First-principles data

At the PBEsol+DMFT level, Sr2Cu3O5 (Cmmm) (-0.8% uniaxial strain along [100]) shows a γ of 9.90 mJ/(mol K²). According to PBEsol+DMFT, thiospinel Rh<sub>2</sub>CuS<sub>4</sub> has a γ of 15.491 mJ/(mol K²). According to PBEsol+DMFT, hexagonal Co-Al compound Co<sub>5</sub>Al(10-10) surface (P-62m) (11.2 Å thick layer) has a γ of 111.42 mJ/(mol K²). According to PBEsol+DMFT, monoclinic Pd-Pt compound PdPt<sub>5</sub> (C2/m) (under 5 GPa pressure) has a γ of 25.380 mJ/(mol K²). At the PBEsol+DMFT level, tetragonal Sc-Nb-Zn compound Sc<sub>2</sub>NbZn(110) surface (P4/mmm) (4.3 Å thick layer) shows a γ of 11.048 mJ/(mol K²). At the PBEsol+DMFT level, TaNbB4 (Pmmm) (1 + 1 superlattice) shows a γ of 4.728 mJ/(mol K²). According to PBEsol+DMFT, tetragonal Nb-W-Al compound NbWAl (I4mm) has a γ of 3.312 mJ/(mol K²). At the PBEsol+DMFT level, cubic Zr-Mo-Zn compound ZrMoZn<sub>4</sub> (F-43m) shows a γ of 5.880 mJ/(mol K²). According to PBEsol+DMFT, L12 Co<sub>3</sub>Ti (uniaxially strained by +0.8% along [111]) has a γ of 23.152 mJ/(mol K²). According to PBEsol+DMFT, hexagonal barium palladium selenide BaPdSe<sub>3</sub> (P6<sub>3</sub>/mmc) has a γ of 2.730 mJ/(mol K²). At the PBEsol+DMFT level, tetragonal manganese silicide MnSi<sub>2</sub> (P4/mmm) shows a γ of 11.313 mJ/(mol K²). At the PBEsol+DMFT level, TaWCo8Cu2 (P-4m2) (1 + 1 superlattice) shows a γ of 44.35 mJ/(mol K²).